Calculated properties

According to DFT-r2SCAN, Eu5Pd2 in C2/c (remark: metallic, and in good metals electrons carry most of the heat) has a ratio of bulk to shear moduli (K/G) of 2.22, a longitudinal elastic wave velocity (v_l) of 2.54 km/s, a v_t of 1.35 km/s, a Debye-averaged speed of sound of 1.51 km/s, a Debye temperature of 142 K and a lower limit of lattice thermal conductivity of 0.29 W m⁻¹ K⁻¹.
At the DFT-HSE06 level, CoGeN2 in P63/mmc shows a lowest optical-branch frequency at the BZ center (negative for an imaginary mode) of 77.15 cm^-1.